Simulation summary

compound, space group, functional, result
trirutile LiV2F6, -, r²SCAN+U, energy above the convex hull 0.0 meV atom⁻¹; Fermi-level density of states 0.25 per eV per atom; bare electronic specific heat coefficient γ 5.40 mJ/(mol K²); crystallographic density Dx 3.66 g cm⁻³
Sr4CuRh2O9, C2, r2SCAN meta-GGA, energy above the convex hull 0.0 meV atom⁻¹; cohesive energy per atom 5.02 eV atom⁻¹; Fermi-level density of states 0.27 per eV per atom; bare electronic specific heat coefficient γ 10.2 mJ/(mol K²); crystallographic density Dx 5.86 g cm⁻³
Sc20O19, I4/m, r2SCAN meta-GGA, energy above the convex hull 86 meV atom⁻¹; cohesive energy per atom 6.50 eV atom⁻¹; Fermi-level density of states 0.41 per eV per atom; bare electronic specific heat coefficient γ 37.8 mJ/(mol K²); crystallographic density Dx 4.53 g cm⁻³
hexagonal BaNbS3, P63/mmc, r2SCAN meta-GGA, energy above the convex hull 18 meV atom⁻¹; cohesive energy per atom 5.21 eV atom⁻¹; Fermi-level density of states 0.27 per eV per atom; bare electronic specific heat coefficient γ 3.15 mJ/(mol K²); crystallographic density Dx 4.57 g cm⁻³
cubic Co7Pd, Fm-3m, r2SCAN meta-GGA, energy above the convex hull 62 meV atom⁻¹; cohesive energy per atom 4.59 eV atom⁻¹; Fermi-level density of states 0.78 per eV per atom; bare electronic specific heat coefficient γ 14.80 mJ/(mol K²); crystallographic density Dx 9.40 g cm⁻³
tetragonal Sr2PdCu3Ga4, P-4m2, r2SCAN meta-GGA, energy above the convex hull 51 meV atom⁻¹; cohesive energy per atom 3.49 eV atom⁻¹; Fermi-level density of states 0.49 per eV per atom; bare electronic specific heat coefficient γ 11.5 mJ/(mol K²); crystallographic density Dx 6.55 g cm⁻³
orthorhombic TaCr2Si6, C222, r2SCAN meta-GGA, energy above the convex hull 89 meV atom⁻¹; cohesive energy per atom 5.01 eV atom⁻¹; Fermi-level density of states 0.14 per eV per atom; bare electronic specific heat coefficient γ 3.06 mJ/(mol K²); crystallographic density Dx 6.59 g cm⁻³; spin-orbit-corrected formation energy per atom -0.241 eV atom⁻¹
orthorhombic WMo2NiB3, Cmcm, r2SCAN meta-GGA, energy above the convex hull 1 meV atom⁻¹; cohesive energy per atom 6.56 eV atom⁻¹; Fermi-level density of states 0.33 per eV per atom; bare electronic specific heat coefficient γ 5.39 mJ/(mol K²); crystallographic density Dx 10.8 g cm⁻³; spin-orbit-corrected formation energy per atom -0.485 eV atom⁻¹
hexagonal ScHfS3, P-6c2, r2SCAN meta-GGA, energy above the convex hull 75 meV atom⁻¹; cohesive energy per atom 5.77 eV atom⁻¹; Fermi-level density of states 0.21 per eV per atom; bare electronic specific heat coefficient γ 2.50 mJ/(mol K²); crystallographic density Dx 4.95 g cm⁻³; spin-orbit-corrected formation energy per atom -1.915 eV atom⁻¹
orthorhombic Y3Mg2Pd3In, Amm2, r2SCAN meta-GGA, energy above the convex hull 0.0 meV atom⁻¹; cohesive energy per atom 4.15 eV atom⁻¹; Fermi-level density of states 0.67 per eV per atom; bare electronic specific heat coefficient γ 14.13 mJ/(mol K²); crystallographic density Dx 6.37 g cm⁻³
monoclinic Nb3CTe3, P21/m, r2SCAN meta-GGA, energy above the convex hull 56 meV atom⁻¹; cohesive energy per atom 5.36 eV atom⁻¹; Fermi-level density of states 0.37 per eV per atom; bare electronic specific heat coefficient γ 6.02 mJ/(mol K²); crystallographic density Dx 7.53 g cm⁻³; spin-orbit-corrected formation energy per atom -0.538 eV atom⁻¹
monoclinic Pt4BiP, C2/m, r2SCAN meta-GGA, energy above the convex hull 75 meV atom⁻¹; cohesive energy per atom 5.01 eV atom⁻¹; Fermi-level density of states 0.36 per eV per atom; bare electronic specific heat coefficient γ 5.10 mJ/(mol K²); crystallographic density Dx 16 g cm⁻³; spin-orbit-corrected formation energy per atom -0.197 eV atom⁻¹
tetragonal MgAu4Zn2, I4/mmm, r2SCAN meta-GGA, energy above the convex hull 68 meV atom⁻¹; cohesive energy per atom 2.89 eV atom⁻¹; Fermi-level density of states 0.26 per eV per atom; bare electronic specific heat coefficient γ 4.34 mJ/(mol K²); crystallographic density Dx 12.69 g cm⁻³; spin-orbit-corrected formation energy per atom -0.276 eV atom⁻¹
tetragonal CaY2ScCo, P4/mmm, r2SCAN meta-GGA, energy above the convex hull 147 meV atom⁻¹; cohesive energy per atom 3.79 eV atom⁻¹; Fermi-level density of states 0.99 per eV per atom; bare electronic specific heat coefficient γ 11.65 mJ/(mol K²); crystallographic density Dx 3.74 g cm⁻³
Pt2NiSn, P4/mmm, r2SCAN meta-GGA, energy above the convex hull 20 meV atom⁻¹; cohesive energy per atom 5.17 eV atom⁻¹; Fermi-level density of states 0.25 per eV per atom; bare electronic specific heat coefficient γ 2.36 mJ/(mol K²); crystallographic density Dx 15.52 g cm⁻³; spin-orbit-corrected formation energy per atom -0.322 eV atom⁻¹
rhombohedral Rb2KPa3S8, R3m, r²SCAN+rVV10, energy above the convex hull 103 meV atom⁻¹; cohesive energy per atom 5.15 eV atom⁻¹; Fermi-level density of states 0.22 per eV per atom; bare electronic specific heat coefficient γ 7.3 mJ/(mol K²); crystallographic density Dx 4.22 g cm⁻³; spin-orbit-corrected formation energy per atom -1.744 eV atom⁻¹
La3Pd4Si2, C2/m, r2SCAN meta-GGA, energy above the convex hull 42 meV atom⁻¹; cohesive energy per atom 5.08 eV atom⁻¹; Fermi-level density of states 0.76 per eV per atom; bare electronic specific heat coefficient γ 16.20 mJ/(mol K²); crystallographic density Dx 7.53 g cm⁻³
Hf2ZrNi2Pd2P4, Pm, r2SCAN meta-GGA, energy above the convex hull 46 meV atom⁻¹; cohesive energy per atom 5.54 eV atom⁻¹; Fermi-level density of states 0.17 per eV per atom; bare electronic specific heat coefficient γ 4.4 mJ/(mol K²); crystallographic density Dx 8.74 g cm⁻³; spin-orbit-corrected formation energy per atom -1.036 eV atom⁻¹
rhombohedral Zn6InGa8, R-3, r2SCAN meta-GGA, energy above the convex hull 86 meV atom⁻¹; cohesive energy per atom 2.18 eV atom⁻¹; Fermi-level density of states 0.30 per eV per atom; bare electronic specific heat coefficient γ 10.5 mJ/(mol K²); crystallographic density Dx 6.68 g cm⁻³
monoclinic Zr2Pd2Al, C2/c, r2SCAN meta-GGA, energy above the convex hull 51 meV atom⁻¹; cohesive energy per atom 5.34 eV atom⁻¹; Fermi-level density of states 0.78 per eV per atom; bare electronic specific heat coefficient γ 9.15 mJ/(mol K²); crystallographic density Dx 7.76 g cm⁻³
tetragonal MgCu4Sb2, P42/mnm, r2SCAN meta-GGA, energy above the convex hull 121 meV atom⁻¹; cohesive energy per atom 3.22 eV atom⁻¹; Fermi-level density of states 0.21 per eV per atom; bare electronic specific heat coefficient γ 3.50 mJ/(mol K²); crystallographic density Dx 7.06 g cm⁻³; spin-orbit-corrected formation energy per atom -0.021 eV atom⁻¹
MgZn2-type ZrTc2, -, r2SCAN meta-GGA, energy above the convex hull 0.0 meV atom⁻¹; cohesive energy per atom 6.42 eV atom⁻¹; Fermi-level density of states 0.90 per eV per atom; bare electronic specific heat coefficient γ 6.39 mJ/(mol K²); crystallographic density Dx 9.34 g cm⁻³
Rb3CuF7, P4/mbm, r2SCAN meta-GGA, energy above the convex hull 7 meV atom⁻¹; cohesive energy per atom 3.45 eV atom⁻¹; Fermi-level density of states 0.59 per eV per atom; bare electronic specific heat coefficient γ 15.3 mJ/(mol K²); crystallographic density Dx 4.07 g cm⁻³
cubic Mg6GaO8, Fm-3m, r2SCAN meta-GGA, energy above the convex hull 106 meV atom⁻¹; cohesive energy per atom 5.02 eV atom⁻¹; Fermi-level density of states 0.27 per eV per atom; bare electronic specific heat coefficient γ 9.4 mJ/(mol K²); crystallographic density Dx 3.85 g cm⁻³